Calculated properties

Q: What does r2SCAN give for LaP3O9 (C222_1) (remark: without LO-TO splitting)?
A: The highest zone-center phonon frequency is 1267 cm-1.

Q: What does a dielectric-dependent hybrid + spin-orbit coupling give for β-Al1.5Ga0.5O3/β-AlGaO3 on β-Al1.5Ga0.5O3(001) (remark: this method failed a lab check: barrier for holes)?
A: The hole barrier from the first layer into the second is -0.165 eV.

Task: estimate the r2SCAN + spin-orbit coupling result for PdSe2 (C2/c) (remark: The undoped crystal's own electrons and holes change the coefficient by 10 μV/K or more up to 10¹⁹ per cm³ at 300 K, up to 10²⁰ at 600 K and up to 10²¹ at 900 K, and the second set's often at heavier doping and lower temperature too. Those values, of which some even have their sign reversed, hang on the gap, and on giving electrons and holes the same relaxation time. r2SCAN usually makes a gap too narrow. HSE06 gives these bands a gap of 0.71 eV).
Answer: undoped Seebeck coefficient (third, 300 K) -110 μV/K, undoped Seebeck coefficient (third, 600 K) -70 μV/K and undoped Seebeck coefficient (third, 900 K) -74 μV/K

Task: estimate the HSE06 result for BaMgGa3 (I-4m2).
Answer: density of states within about 0.4 eV of the Fermi level 0.287 states/eV per atom